DFT results

formula & space group & system & method & formation energy with Fermi level in mid gap [eV] \\
\hline
YScSe3 & C2/m & Y on Sc's site, site 2d at 0 0.5 0.5, in the growth that favours it most & r2SCAN+rVV10 with HSE06 band edges & -0.05 \\